DFT results

* SnInAu3 in Pmmn: DFT-r2SCAN bulk modulus K 86 GPa
* CuPd14W in P4/mmm: DFT-r2SCAN free-carrier plasma frequency 3.77 eV, root mean square (RMS) electron velocity on the Fermi surface 3.06 ×10⁵ m/s, electrical resistivity times electron MFP 12.7 ×10⁻¹⁶ Ω m², ωp,min 3.22 eV, highest plasma frequency ωp in any direction 4.02 eV, ρ0λ along the best axis 12.0 ×10⁻¹⁶ Ω m²
* In2Co2Zr3 in Cmmm: DFT-r2SCAN average Zr Bader charge 1.26 e, average Co Bader charge -1.08 e, average In Bader charge -0.80 e
* FeP3O9 (iron(III) metaphosphate) in P-1: r²SCAN+U total magnetic moment per atom 0.00 μ_B/atom
* Mn6SrAs4 in P-6m2: DFT-r2SCAN mean atomic volume 17.9 Å³/atom
* CuAgLa2O2Se2 in P-4m2: DFT-r2SCAN band gap pressure coefficient 47.0 meV/GPa, computed band-gap deformation potential dE_g/d ln V -3.53 eV, computed rate of change of the minimum vertical gap with the natural logarithm of volume -3.53 eV, B 75.0 GPa
* BaNb2O4 in Pbcm, interstitial H, in the growth that favours it most: r²SCAN with HSE06 band edges formation energy (EF = Eg/2) 0.70 eV
* Zn17Al2 in R-3m: DFT-r2SCAN nearest-neighbour Zn–Zn distance 2.40 Å, nearest-neighbour bond length d(Zn–Al) 2.63 Å